Formula & Space group & Functional & E_f [eV/atom] & experimental value \\
\hline
AsN₂Th₂ & I4/mmm & DFT-PBE & -1.47 & - \\
elpasolite F₆NaRb₂Y & - & r2SCAN0 & -3.65 & - \\
Cs2Tl7I9 & C2/m & DFT-PBE & -0.83 & - \\
Cs₂I₆SbTl & I4/m & r2SCAN+rVV10 & -1.02 & - \\
H₂Ta & Fm3̄m & DFT-r2SCAN & -0.11 & - \\
Cl₂NNb & Imm2 & r2SCAN+rVV10 & -1.11 & - \\
hexagonal Na₃Sb & - & PET-OMAD-S (machine-learned potential) & -0.43 & formation enthalpy -200 kJ/mol, or -0.52 eV/atom \\
CdPbSe2 & P-4m2 & PET-MAD-S 1.6 (machine-learned potential) & -0.56 & - \\